According to LDA, the (10-10) surface of Y3NiSn5 in P-62m (6.6 Å film) has a DOS within ~0.2 eV of E<sub>F</sub> of 0.556 states/eV per atom.
According to PBEsol, ordered Zr<sub>0.5</sub>Ti<sub>0.5</sub>PdSi in P-4m2, tetragonal has a compression modulus of 155 GPa.
At the r2SCAN+rVV10 level, C<sub>15</sub>H<sub>7</sub>F<sub>3</sub>N<sub>2</sub>OS in P-1, triclinic shows an electron effective mass at 6° from the a axis of 3.1 m_0, a m<sub>e</sub>* at 6° from the (010) plane normal of 29 m_0 and an electron effective mass in a direction tilted 11 degrees from the c axis of 43 m_0.
At the r2SCAN level, K<sub>3</sub>O<sub>4</sub>V in I-42m, tetragonal (non-spin-polarized) shows a calculated E<sub>g</sub> of 4.24 eV.
At the HSE06 level, CrFeGe in P-3m1, trigonal shows a calculated E<sub>g</sub> of 0.00 eV.
At the r2SCAN level, AlCInZr<sub>2</sub> in P4/mmm, tetragonal shows a calculated E<sub>g</sub> of 0.00 eV.
At the PBEsol level, Br<sub>3</sub>ClKOV in P1, triclinic (biaxially strained by +1.5% in the (001) plane) (remark: doubtful) shows an average high-frequency dielectric constant of 4.852 and a n<sub>∞</sub> (orientational average) of 2.203.
According to r2SCAN with HSE06's shift, amorphous Zr57Al43 oxide (remark: a learned potential made the glass) has a calculated Tauc gap energy E<sub>T</sub> of 5.366 eV and a real part of the refractive index at 633 nm of 2.006.
According to r2SCAN+U, Ag<sub>2</sub>FeO<sub>4</sub>Sc in P-3m1, trigonal has a Curie–Weiss temperature of -89 K.
At the r2SCAN level, AlBa<sub>2</sub>CaSn<sub>2</sub> in Ibam, orthorhombic shows a volume per atom of 35.0 Å3/atom.
At the r2SCAN level, B<sub>4</sub>EuRu in Pbam, orthorhombic shows a volume dependence of the magnetic moment, ∂ln m/∂ln V of 0.11 and a B of 205 GPa.
According to r2SCAN, AmO<sub>9</sub>Ra<sub>3</sub>Ta<sub>2</sub> in P-3m1, trigonal has a ΔH<sub>f</sub> of -3.17 eV per atom.